Compound & Space group & Method & Remark & Magnetic moment per formula unit [μB] \\
\hline
rocksalt GdN & - & r²SCAN+D3(BJ) & - & 7.0 \\
Hf$_2$SnO$_6$ & #60 & r²SCANh & - & 0.00 \\
Ag$_6$NiRh$_2$Au$_3$ & #65 & MVS & another spin order may be lower & 2.17 \\
CuAu$_2$Zn$_2$Ga & #164 & r2SCAN meta-GGA & - & 0.00 \\
Ti$_2$NbHgB$_4$ & #187 & GGA-PBEsol & - & 0.00 \\
Y$_2$Ru$_3$Si & #194 & r2SCAN meta-GGA & the magnetic order is undecided & 1.89 \\
Li$_2$MnSn$_3$O$_8$ & #14 & r²SCAN+U & - & 0.00 \\
TlMnCl$_4$ & #66 & r²SCAN+U+rVV10 & - & 0.00 \\
Sr$_3$Cu$_{20}$Sb$_{11}$ & #216 & r2SCAN meta-GGA & - & 0.00 \\
CaSn2P2 & R-3m & r2SCAN meta-GGA & - & 0.00 \\
Rb2CoF6 & Fm-3m & r²SCAN+U & - & 1.00 \\
SrCr3O7 & Pmmn & PBE+U & another spin order may be lower & 6.00 \\
CoWTeO$_6$ & #18 & r²SCAN+U+rVV10 & - & 0.00 \\
SrIrRhO$_6$ & #162 & optB88-vdW & another spin order may be lower & 0.76 \\
Mn5Si & P4/mmm & r2SCAN meta-GGA & doubtful: it relaxed to a cell whose proportions differ from the given one's by over 8%; other calculations of this phase find no net moment & 17.32 \\
SmZr$_2$N$_3$ & #12 & r2SCAN meta-GGA & 4f moments left out & 0.00 \\